KCrF3 (Pm-3m, no. 221) / PBE / total magnetic moment per formula unit 4.0 μB